Calculated properties

formula & symmetry & measured & functional & result \\
\hline
NaHoIn$_6$ & Fm$\bar{3}$m & - & a learned potential, quasi-harmonic to first order, at constant pressure, on a structure that the potential relaxed and DFT didn't & constant-pressure heat capacity at 300 K from a machine-learning potential 203.2 J/(mol K) \\
delafossite copper aluminum oxide (CuAlO2) & R$\bar{3}$m & standard entropy 67 J/(mol K) (298 K) & PET-OMAD-S (machine-learned potential) & standard entropy at 298.15 K 67.28 J/(mol K) \\
face-centered cubic iridium (Ir) & - & linear thermal expansion coefficient 6.8 10⁻⁶/K (293 K), Grüneisen parameter 1.97, heat capacity 25.9 J/(mol K) (fcc, 298 K), standard entropy 35.48 J/(mol K) (fcc, 298.15 K) & DFT-LDA & average linear CTE at 300 K 5.871 ppm/°C; mode-averaged Grüneisen parameter at T = 300 K 2.442; C$_p$(300 K) 24.79 J/(mol K); standard entropy at 298.15 K 34.56 J/(mol K) \\
B2 TiRu & Pm-3m & - & PET-OMAD-S (machine-learned potential) & average linear CTE at 300 K 7.759 ppm/°C; mode-averaged Grüneisen parameter at T = 300 K 1.787; C$_p$(300 K) 46.16 J/(mol K); standard entropy at 298.15 K 53.68 J/(mol K) \\